DFT results

When Nb5Se3S [Cm] is calculated with PBEsol, the cell volume V is 322.4 Å³ and the number of atoms in the cell is 18.